Calculated properties

r2SCAN meta-GGA predicts that CaHf$_{2}$Pd$_{3}$ (P4/mmm) has an electrons per atom (filled shells, Hf 5d) of 2.9, a band centre from the Fermi level (filled shells, Hf 5d) of -2.87 eV, an electrons per atom (filled shells, Pd 4d) of 9.2 and a band centre from the Fermi level (filled shells, Pd 4d) of -3.81 eV.
r2SCAN meta-GGA predicts that Ba$_{3}$Cu$_{4}$As$_{4}$ (C2/m) has an electrons per atom (filled shells, Ba 5p) of 6.0, a band centre from the Fermi level (filled shells, Ba 5p) of -14.07 eV, an electrons per atom (filled shells, Cu 3d) of 9.8, a band centre from the Fermi level (filled shells, Cu 3d) of -3.31 eV, an electrons per atom (filled shells, As 4s) of 1.7 and a band centre from the Fermi level (filled shells, As 4s) of -11.29 eV.
r2SCAN meta-GGA gives LaPt3Al2 (Cmcm) an electrons per atom (filled shells, Al 3p) of 2.1 and a band centre from the Fermi level (filled shells, Al 3p) of -3.99 eV.
r2SCAN meta-GGA gives AgZnPdF$_{6}$ (C2/c) an electrons per atom (filled shells, F 2p) of 5.6 and a band centre from the valence band top (filled shells, F 2p) of -4.62 eV.
r²SCAN+rVV10 predicts that C$_{21}$H$_{16}$O (P$\bar{1}$) has an electrons per atom (filled shells, C 2p) of 2.8, a band centre from the valence band top (filled shells, C 2p) of -5.05 eV, an electrons per atom (filled shells, H 1s) of 0.7, a band centre from the valence band top (filled shells, H 1s) of -5.98 eV, an electrons per atom (filled shells, O 2p) of 4.1 and a band centre from the valence band top (filled shells, O 2p) of -5.78 eV.
r²SCAN+rVV10 predicts that Zn$_{2}$SnSb$_{3}$ (Cc) has an electrons per atom (filled shells, Zn 3d) of 10, a band centre from the Fermi level (filled shells, Zn 3d) of -6.95 eV, an electrons per atom (filled shells, Sn 5s) of 1.4, a band centre from the Fermi level (filled shells, Sn 5s) of -7.58 eV, an electrons per atom (filled shells, Sn 5p) of 2.4 and an electrons per atom (filled shells, Sb 5s) of 1.7.
r2SCAN meta-GGA predicts that Y$_{4}$GaAlO (Cmcm) has an electrons per atom (filled shells, Y 4d) of 1.8, a band centre from the Fermi level (filled shells, Y 4d) of -2.16 eV, an electrons per atom (filled shells, Ga 4s) of 1.2, a band centre from the Fermi level (filled shells, Ga 4s) of -6.15 eV, an electrons per atom (filled shells, Ga 4p) of 2.7 and a band centre from the Fermi level (filled shells, Ga 4p) of -1.48 eV.
r2SCAN meta-GGA predicts that La$_{2}$Nb$_{3}$Si$_{4}$ (P2$_{1}$/c) has an electrons per atom (filled shells, La 5d) of 2.5, a band centre from the Fermi level (filled shells, La 5d) of -2.43 eV, an electrons per atom (filled shells, La 4f) of 0.2, a band centre from the Fermi level (filled shells, La 4f) of -1.73 eV, an electrons per atom (filled shells, Nb 4d) of 4.3 and a band centre from the Fermi level (filled shells, Nb 4d) of -1.95 eV.
r2SCAN meta-GGA gives MnFeCo$_{14}$ (Cmmm) an electrons per atom (filled shells, Mn 3d) of 5.8, a band centre from the Fermi level (filled shells, Mn 3d) of -2.48 eV, an electrons per atom (filled shells, Fe 3d) of 6.7, a band centre from the Fermi level (filled shells, Fe 3d) of -3.33 eV, an electrons per atom (filled shells, Co 3d) of 7.7 and a band centre from the Fermi level (filled shells, Co 3d) of -3.21 eV.
r²SCAN+rVV10 predicts that Ba$_{3}$LaTe$_{4}$ (Cmmm) has an electrons per atom (filled shells, Ba 5p) of 6.0, a band centre from the Fermi level (filled shells, Ba 5p) of -14.58 eV, an electrons per atom (filled shells, La 5d) of 2.0, an electrons per atom (filled shells, La 4f) of 0.2, a band centre from the Fermi level (filled shells, La 4f) of -2.67 eV and an electrons per atom (filled shells, Te 5s) of 1.8.
r²SCAN+rVV10 gives In6I3BrCl2 (C2/m) an electrons per atom (filled shells, In 5s) of 1.7, a band centre from the valence band top (filled shells, In 5s) of -3.54 eV, an electrons per atom (filled shells, In 5p) of 1.1, an electrons per atom (filled shells, I 5p) of 5.2, a band centre from the valence band top (filled shells, I 5p) of -2.72 eV and an electrons per atom (filled shells, Br 4p) of 5.3.
r²SCAN+U gives TlPb2NpCl8 (P2/m) an electrons per atom (filled shells, Tl 6s) of 2.0, a band centre from the valence band top (filled shells, Tl 6s) of -3.82 eV, an electrons per atom (filled shells, Tl 6p) of 0.7, an electrons per atom (filled shells, Pb 6s) of 2.0, a band centre from the valence band top (filled shells, Pb 6s) of -7.27 eV and an electrons per atom (filled shells, Pb 6p) of 1.2.
r2SCAN meta-GGA gives LaInF$_{6}$ (Fm$\bar{3}$m) an electrons per atom (filled shells, In 5p) of 0.5, a band centre from the valence band top (filled shells, In 5p) of -2.00 eV, an electrons per atom (filled shells, F 2p) of 5.6 and a band centre from the valence band top (filled shells, F 2p) of -0.86 eV.
r²SCAN+rVV10 predicts that Cs3SnBr7 (P4/mbm) has an electrons per atom (filled shells, Cs 5p) of 6.0, a band centre from the valence band top (filled shells, Cs 5p) of -6.85 eV, an electrons per atom (filled shells, Sn 5s) of 1.2, a band centre from the valence band top (filled shells, Sn 5s) of -7.85 eV, an electrons per atom (filled shells, Sn 5p) of 1.9 and an electrons per atom (filled shells, Br 4p) of 5.5.
r²SCAN+rVV10 predicts that C$_{14}$H$_{12}$CdN$_{6}$O$_{2}$S$_{2}$ (P2$_{1}$/c) has an electrons per atom (filled shells, N 2p) of 3.8, a band centre from the valence band top (filled shells, N 2p) of -4.45 eV, an electrons per atom (filled shells, H 1s) of 0.6, a band centre from the valence band top (filled shells, H 1s) of -6.67 eV, an electrons per atom (filled shells, S 3p) of 4.4 and a band centre from the valence band top (filled shells, S 3p) of -1.82 eV.
r²SCAN+rVV10 predicts that RbBiBr$_{4}$ (C2/c) has an electrons per atom (filled shells, Rb 4p) of 6.0, a band centre from the valence band top (filled shells, Rb 4p) of -9.42 eV, an electrons per atom (filled shells, Bi 6s) of 2.0, a band centre from the valence band top (filled shells, Bi 6s) of -9.30 eV, an electrons per atom (filled shells, Bi 6p) of 2.0 and an electrons per atom (filled shells, Br 4p) of 5.5.